First-principles data

NaIrS2 (P-3m1); DFT (LDA); volume of the conventional unit cell (4 atoms) 69.43 Å³; volume per atom 17.36 Å³
ordered Sc₀.₅In₀.₅N (#74); DFT-PBE; unit-cell volume 393.0 Å³; number of atoms in the cell 32
SrCa₂Al (#123); DFT-PBEsol; volume of the unit cell (Z = 1) 140.3 Å³
VPd (P4/mmm); DFT-PBEsol; conventional cell volume (Z = 1) 27.24 Å³
Cu₂MgSnTe₄ (#121); hybrid DFT (HSE06); unit cell volume (Z = 2) 483.2 Å³; volume per atom 30.20 Å³
CaYPd4Ga2 (P-6m2); TM; unit cell volume 148.9 Å³; number of formula units Z 1
KCu₆As₃ (#8); DFT (r2SCAN); conventional cell volume (40 atoms) 752.0 Å³
MoMn₂B₄ (#71); DFT (r2SCAN); unit cell volume 119.6 Å³; number of atoms in the cell 14